Within HSE06, potassium sodium zinc fluoride (KNa₂ZnF₅) (space group Immm, orthorhombic) is found to have a calculated E_gap of 6.86 eV.

CaCoGe2O6 (space group C2/c) was studied in r²SCAN+U, where its magnetic moment per atom equals 0.00 μB/atom.

Within r²SCAN+rVV10, EuMnBi2 (space group I4/mmm) is found to have a principal EFG component Vzz at the Eu site of 1.03 ×10²¹ V/m², a Eu-site field-gradient asymmetry parameter of 0.10, a magnitude of CQ(Eu) of 22.4 MHz, a highest ν_NQR(Eu) of 6.72 MHz, a principal EFG component Vzz at the Mn site of 1.04 ×10²¹ V/m² and a Mn-site field-gradient asymmetry parameter of 0.09.

SSe₃Sr₆Te₂ (space group C2/m, monoclinic) was studied in EV93 (remark: doubtful), where its electron band mass equals 0.41 m_0.

A P_Ge center in ordered Ge₀.₂₅Si₀.₇₅ (space group P-4m2, tetragonal) was studied in HSE06 (remark: further charges may be stable), where its (+/0) level relative to the valence band maximum equals 0.90 eV and its (+/0) level's depth below the conduction band minimum equals 0.03 eV.

Al on Zn's site in HgZnS2 (space group Cm) (site 2a at 0.49 0 0.48) was studied in HSE06, where its (+/0) level relative to the valence band maximum equals 1.52 eV and its (+/0) level's depth below the conduction band minimum equals 0.00 eV.

Within r2SCAN, the La-Co-Sn compound La₇Co₂Sn₃ (space group Cmmm, orthorhombic) is found to have a volume-normalized absorption cross section of a small nanosphere in water (400–700 nm) of 15 μm²/μm³ and a volume-normalized absorption cross section of a small nanosphere in water (700–1350 nm) of 5.1 μm²/μm³.

Within r2SCAN, the (111) surface of FeSi-type OsSi (space group P213) (ending in half a plane of Os over Si) is found to have a work function Φ of 5.05 eV.